Compound	Space group	System	Method	Result
KIF₂	P6₃/mmc	(101̄0) in-plane biaxial strain of +1.5%	PET-MAD-S 1.6 (machine-learned potential)	lowest optical phonon at the zone centre (negative if imaginary) -34.79 cm⁻¹
CaHPO₃·H₂O	P2₁/c	-	HSE	computed band gap 8.11 eV